First-principles data

Q: What does GGA-PBEsol give for HfSi (space group Cmcm)?
A: The conventional cell volume is 133.0 Å³ and the number of atoms in the cell is 8.

Q: What does r²SCAN give for Rb2Ba2OTe2 (space group I4/mmm)?
A: The unit cell volume (Z = 2) is 534.0 Å³ and the volume per atom is 38.14 Å³.

Task: estimate the r2SCAN+rVV10 result for GaInCdTe$_{4}$ (space group #82).
Answer: unit cell volume (Z = 2) 466.9 Å³

Task: estimate the r²SCAN result for Fe3Pd2Pt (space group Cmmm).
Answer: unit-cell volume (Z = 2) 165.1 Å³

Q: What does GGA-PBEsol give for SiGe (space group Pmna)?
A: The cell volume (8 atoms) is 171.6 Å³ and the volume per atom is 21.45 Å³.

Q: What does r2SCAN+rVV10 give for C10H8 (space group P21/c)?
A: The unit cell volume (36 atoms) is 328.3 Å³ and the volume per atom is 9.120 Å³.

Task: estimate the HSE result for V$_{3}$NbO$_{8}$ (space group #65).
Answer: cell volume 247.4 Å³ and number of atoms in the cell 24

Q: What does rVV10 give for Mo$_{3}$PtTe$_{8}$ (space group #25)?
A: The unit-cell volume is 322.7 Å³ and the number of formula units Z is 1.

Task: estimate the HSE06+D3 result for Cd2Al2Se3Te2 (space group P-3m1).
Answer: cell volume (9 atoms) 246.0 Å³ and volume per atom 27.33 Å³

Q: What does r²SCAN give for La$_{2}$LiHO$_{3}$ (space group #71)?
A: The conventional cell volume is 173.7 Å³, the number of atoms in the cell is 14 and the volume per atom is 12.41 Å³.

Task: estimate the optB88-vdW result for KZnSH (space group R-3m).
Answer: unit-cell volume (hexagonal axes) 472.2 Å³, number of atoms in the cell 24 and volume per atom 19.67 Å³

Q: What does r²SCAN give for SnGeO$_{4}$ (space group #65)?
A: The cell volume V is 128.6 Å³ and the number of formula units Z is 2.